Computed values

- LaNi₅Sn (P6₃/mmc): r²SCAN (remark: the magnetic order is undecided) max. atomic moment 0.51 μ_B, magnetic polarization J 0.00 T, unsigned degree of spin polarisation at EF 0.0 %, energy of the lowest non-ferromagnetic order relative to the ferromagnetic state -2 meV per magnetic atom
- TiAg₂In (Fm3̄m): LDA lowest Γ-point phonon frequency excluding acoustic modes (imaginary reported as negative) 116.0 cm-1
- tetragonal barium dioxide (I4/mmm), -2.4% (001) biaxial strain: vdW-DF2 lowest Γ-point phonon frequency excluding acoustic modes (imaginary reported as negative) 142.5 cm-1
- USiSe (I4/mmm): r²SCAN (remark: the magnetic order is undecided) max. atomic moment 2.03 μ_B, magnetic polarization J 0.39 T, unsigned degree of spin polarisation at EF 67 %, energy of the lowest non-ferromagnetic order relative to the ferromagnetic state 2 meV per magnetic atom
- (110) ZrPtSi surface (F4̄3m), film thickness 10.8 Å: PBE surface energy γ 1.96 J/m²
- (100) RbNaLi₂O₂ surface (Pmn2₁), film thickness 3.4 Å: HSE06@PBE E_vac − E_CBM 1.22 eV
- Au2S (Pn-3m), -1% biaxial strain in the (001) plane: PBEsol strain-induced change in total energy 0.217 meV/atom, average in-plane stress (σxx + σyy)/2 (tensile > 0) -0.140 GPa
- Cu₃Pd/Cu(111) (ε = +1.5%, T = 400 °C, p = 100 Pa): PBE lowest swap energy with the first subsurface layer 0.10 eV, energy barrier for O + H 0.85 eV, decimal logarithm of the time required for cleaning, in s -3.56
- CrTiO₃ (P1̄): r2SCAN+rVV10 crystal density 4.92 g/cc, E_coh 6.28 eV atom⁻¹
- LiMgSbO₄ (C2/m): r²SCAN crystal density 4.96 g/cc, decomposition energy ΔEd (compound minus competing phases) 39 meV/atom, E_coh 4.60 eV atom⁻¹
- In₃Sn (I4/mmm): PBEsol calculated VBM–CBM gap 0.00 eV
- Li₂ICl (P3m1): r2SCAN+rVV10 volume 25.9 Å^3/atom